Computed values

compound, theory, remark, ΔEf [eV per atom]
amorphous As16Ge11Si7Te66, r2SCAN+D3, a learned potential made the glass, 0.064
"amorphous S-Ge-Si (37 at.% Ge and 10 at.% Si, balance S)", r2SCAN+D3, a learned potential made the glass, -0.305
amorphous Si36Al34Sc23Mg7 oxynitride with 13% N, r2SCAN, a learned potential made the glass, -2.890
amorphous silicon aluminum oxide (Si0.9Al0.1O1.95), r2SCAN, a learned potential made the glass, -2.907
amorphous Si44Al40Ta16 oxide, r2SCAN, a learned potential made the glass, -2.975
"amorphous S-Ga-As (11 at.% Ga and 9 at.% As, balance S)", r2SCAN+D3, a learned potential made the glass, -0.127
amorphous Si73Al27 oxynitride with 20% N, r2SCAN, a learned potential made the glass, -2.515
amorphous silicon lanthanum oxide (La/(Si+La) = 0.48), r2SCAN, a learned potential made the glass, -3.348
"amorphous S-Ge-As-Si (26 at.% Ge, 18 at.% As and 10 at.% Si, balance S)", r2SCAN+D3, a learned potential made the glass, -0.253